Simulation summary

sodium vanadium oxide (Na3V5O14) [P1] by r2SCAN meta-GGA -> cell volume V (22 atoms) 330.2 Å³
yttrium manganese silicide (YMn2Si2) [Fmmm] by r2SCAN meta-GGA -> unit cell volume 316.2 Å³, number of formula units Z 4
NaAlMo2O8 [P-3m1] by PET-MAD-S 1.6 (machine-learned potential) -> conventional cell volume 167.1 Å³, number of atoms in the cell 12
Pt3Ag2Au4 intermetallic [C2/m] by r²SCAN+rVV10 -> unit-cell volume 293.0 Å³, number of atoms in the cell 18, volume per atom 16.28 Å³
La3AuIn2 intermetallic [P4/mmm] by r2SCAN meta-GGA -> unit cell volume (Z = 1) 177.1 Å³, volume per atom 29.51 Å³
14H-SiC [P3m1] by GFN1-xTB (tight binding) -> cell volume 316.0 Å³, number of atoms in the cell 28
lead oxide (PbO) [Pmn2_1] by rev-vdW-DF2 -> cell volume 76.28 Å³, number of formula units Z 2, volume per atom 19.07 Å³
Pd2PtCd intermetallic [P4/mmm] by r2SCAN meta-GGA -> unit cell volume 63.68 Å³, number of formula units Z 1, volume per atom 15.92 Å³